r2SCAN+rVV10 gives Sn₅Se₇ (P3̄m1) a unit cell volume of 314.5 Å³, a number of formula units Z of 1 and a volume per atom of 26.21 Å³.